{"compound": "La₂PdRh", "space_group": "#6", "method": "PBEsol+DMFT", "electronic specific-heat coefficient γ [mJ/(mol K²)]": 6.088}